DFT results

We ran PET-OMat-S (machine-learned potential) on Sn6PAs3 [R-3m, no. 166] and found that its cell volume V (hexagonal axes) is 924.3 Å³ and its number of formula units Z is 3. We ran PBEsol+D3 on Lu2O3 [P-3m1, no. 164] and found that its unit cell volume (5 atoms) is 61.92 Å³. We ran GGA-PBEsol on Ca2PbBr6 [P-31m, no. 162] and found that its unit cell volume is 297.3 Å³, its number of formula units Z is 1 and its volume per atom is 33.03 Å³. We ran GGA-PBEsol on Ti3AlC [Pm-3m] and found that its unit-cell volume (5 atoms) is 70.98 Å³. When CoNiGeSi [Pmc2_1, no. 26] is calculated with r²SCAN, the unit cell volume is 99.04 Å³ and the number of formula units Z is 2. When Ti2GaC [R-3m] is calculated with PET-MAD-S 1.6 (machine-learned potential), the unit-cell volume (hexagonal axes) is 163.5 Å³ and the number of formula units Z is 3. When BaGeAs2O8 [C2/m] is calculated with HSE, the cell volume V (24 atoms) is 340.6 Å³. We ran HSE on Sr2SbCl [R-3m, no. 166] and found that its volume of the unit cell (hexagonal axes, Z = 3) is 423.4 Å³.